Computed values

| compound | space group | case | functional | calculated band gap [eV] | experiment |
|---|---|---|---|---|---|
| orthorhombic Sc2Se2Te | No. 71 | - | HSE06 | 1.14 | - |
| SrAuZn2Ga | Imm2 | - | HSE06 | 0.00 | - |
| triclinic SrSe4Br6 | No. 2 | - | HSE06 | 2.39 | - |
| trigonal lanthanum dioxymonocyanamide | No. 164 | - | GW (G0W0@r²SCAN) | 5.70 | - |
| Ni0.5Cu0.5WO4 | P2/c | random alloy | HSE06 | 3.15 | - |
| Nb2Ni4Al3Ge3 | I4/mmm | at 20 GPa | HSE06 | 0.00 | - |
| orthorhombic Ni5Pt7 | No. 47 | - | HSE06 | 0.00 | - |
| hexagonal Hf3NiPd2Al3 | No. 189 | - | r2SCAN | 0.00 | - |
| trigonal Ba3Mg2Cu2Bi4 | No. 164 | - | evGW@r²SCAN | 0.35 | - |
| monoclinic HfSn2S2Se4 | No. 8 | - | r²SCAN+D3(BJ) | 0.66 | - |
| tetragonal Pb2TiZrO6 | No. 99 | - | HSE06 | 3.00 | - |
| K3SbS4 | Cmc21 | - | HSE06 | 3.44 | - |
| WC-type niobium mononitride | - | - | HSE12 | 0.00 | NbN (phase not stated): band gap = 0 eV (a metal, no gap) |
| rhombohedral Ba2RhPd | No. 160 | - | HISS+SOC | 0.00 | - |
| Mg5ZnS2Te4 | Cm | - | HSE06 | 2.62 | - |
| tetragonal SrAgTeBr | No. 129 | - | TPSS | 1.28 | - |